Calculated properties

Crystal  Symmetry  Case  Functional  Result
ScIn5  Cmmm  -  r2SCAN meta-GGA  field gradient Vzz (Sc) -0.38 ×10²¹ V/m²; field gradient's asymmetry (Sc) 0.43; quadrupole coupling size (Sc) 2.02 MHz; highest NQR line (Sc) 0.425 MHz
ordered PbZr0.5Ti0.5O3  Fm-3m  -  r²SCAN with the gap of HSE06, with independent particles  film's extinction coefficient k at 532 nm 0.00; film's refractive index n at 532 nm 2.65
ordered Cs0.5Rb0.5HTe  Pm  superlattice with 1/1 periodicity  SevenNet-0 (machine-learned potential)  volume 36.9 Å³/atom
SrRhIrGa2  I-4m2  -  r2SCAN meta-GGA  electrons per atom (filled shells, Ga 4p) 2.3; band centre from the Fermi level (filled shells, Ga 4p) -3.02 eV